Simulation summary

CuPt-ordered AlInP2 [R3m]
functional: r2SCANh
unit cell volume (hexagonal axes): 274.8 Å³
number of formula units Z: 3